Simulation summary

Formula, Symmetry, Theory, Energy of mixing from Ga2S2Te and In2S2Te in the I41md structure [meV/atom]
InGaS2Te, Cc, AM05, -0.512